r²SCAN gives Mn3Pd3Au2 (space group Cmmm) an E above hull of 12 meV/atom, an E_coh of 4.04 eV per atom, a total DOS at the Fermi energy of 0.20 per eV per atom, a bare linear specific-heat coefficient γ_b of 3.84 mJ/(mol K²), a density of 11.76 g cm⁻³ and an E_form (SOC) of -0.448 eV per atom.
r²SCAN+rVV10 gives CaMnC (space group P4/nmm) an E above hull of 44 meV/atom, an E_coh of 4.58 eV per atom, a total DOS at the Fermi energy of 0.25 per eV per atom, a bare linear specific-heat coefficient γ_b of 1.77 mJ/(mol K²) and a density of 3.66 g cm⁻³.
r²SCAN gives Rh3Sn2 (space group P-3m1) an E above hull of 72 meV/atom, an E_coh of 4.92 eV per atom, a total DOS at the Fermi energy of 0.28 per eV per atom, a bare linear specific-heat coefficient γ_b of 3.30 mJ/(mol K²), a density of 10.19 g cm⁻³ and an E_form (SOC) of -0.343 eV per atom.
r²SCAN predicts that Ca2MgIn6 (space group P6/mmm) has an E above hull of 93 meV/atom, an E_coh of 2.59 eV per atom, a total DOS at the Fermi energy of 0.40 per eV per atom, a bare linear specific-heat coefficient γ_b of 8.46 mJ/(mol K²) and a density of 5.65 g cm⁻³.
r²SCAN gives IrAgB (space group Fdd2) an E above hull of 39 meV/atom, an E_coh of 5.53 eV per atom, a total DOS at the Fermi energy of 0.17 per eV per atom, a bare linear specific-heat coefficient γ_b of 1.20 mJ/(mol K²), a density of 13.08 g cm⁻³ and an E_form (SOC) of -0.118 eV per atom.
r²SCAN+rVV10 gives In3SnS6 (space group P21/m) an E above hull of 87 meV/atom, an E_coh of 3.61 eV per atom, a total DOS at the Fermi energy of 0.09 per eV per atom, a bare linear specific-heat coefficient γ_b of 2.1 mJ/(mol K²), a density of 5.04 g cm⁻³ and an E_form (SOC) of -0.620 eV per atom.
r²SCAN gives Pr2Fe17C3 (space group R-3m) an E above hull of 70 meV/atom, a total DOS at the Fermi energy of 0.46 per eV per atom, a bare linear specific-heat coefficient γ_b of 23.8 mJ/(mol K²), a density of 7.41 g cm⁻³ and a net non-4f magnetic moment of 42.17 μB per formula unit.
r²SCAN gives BiCu2F6 (space group C2/m) an E above hull of 100 meV/atom, an E_coh of 3.68 eV per atom, a total DOS at the Fermi energy of 0.34 per eV per atom, a bare linear specific-heat coefficient γ_b of 7.20 mJ/(mol K²), a density of 5.83 g cm⁻³ and an E_form (SOC) of -1.912 eV per atom.
r²SCAN predicts that CuAgAuZn (space group I-4m2) has an E above hull of 39 meV/atom, an E_coh of 3.00 eV per atom, a total DOS at the Fermi energy of 0.27 per eV per atom, a bare linear specific-heat coefficient γ_b of 2.52 mJ/(mol K²), a density of 12.04 g cm⁻³ and an E_form (SOC) of -0.095 eV per atom.
r²SCAN gives AgMn2Se4 (space group P2/m) an E above hull of 21 meV/atom, an E_coh of 3.35 eV per atom, a total DOS at the Fermi energy of 0.31 per eV per atom, a bare linear specific-heat coefficient γ_b of 5.11 mJ/(mol K²) and a density of 5.81 g cm⁻³.
r²SCAN gives Zr6AlN (space group R-3) an E above hull of 96 meV/atom, an E_coh of 5.90 eV per atom, a total DOS at the Fermi energy of 0.87 per eV per atom, a bare linear specific-heat coefficient γ_b of 16.32 mJ/(mol K²) and a density of 6.10 g cm⁻³.
r²SCAN predicts that Y6Co2Pt (space group Immm) has an E above hull of 55 meV/atom, an E_coh of 4.76 eV per atom, a total DOS at the Fermi energy of 0.81 per eV per atom, a bare linear specific-heat coefficient γ_b of 17.28 mJ/(mol K²), a density of 6.50 g cm⁻³ and an E_form (SOC) of -0.330 eV per atom.
r²SCAN+rVV10 gives La4GePTe2 (space group P2/m) an E above hull of 0.0 meV/atom, an E_coh of 5.40 eV per atom, a total DOS at the Fermi energy of 0.31 per eV per atom, a bare linear specific-heat coefficient γ_b of 5.92 mJ/(mol K²), a density of 6.03 g cm⁻³ and an E_form (SOC) of -1.711 eV per atom.
r²SCAN gives Sr4ZnSi3 (space group Pmm2) an E above hull of 51 meV/atom, an E_coh of 3.29 eV per atom, a total DOS at the Fermi energy of 0.34 per eV per atom, a bare linear specific-heat coefficient γ_b of 6.48 mJ/(mol K²) and a density of 3.60 g cm⁻³.
r²SCAN gives LaMgCd2 (space group Fm-3m) an E above hull of 0.0 meV/atom, an E_coh of 2.32 eV per atom, a total DOS at the Fermi energy of 0.40 per eV per atom, a bare linear specific-heat coefficient γ_b of 3.76 mJ/(mol K²) and a density of 6.30 g cm⁻³.
r²SCAN predicts that Ta3Nb2B6 (space group Cmmm) has an E above hull of 16 meV/atom, an E_coh of 7.56 eV per atom, a total DOS at the Fermi energy of 0.25 per eV per atom, a bare linear specific-heat coefficient γ_b of 6.6 mJ/(mol K²), a density of 11.19 g cm⁻³ and an E_form (SOC) of -0.839 eV per atom.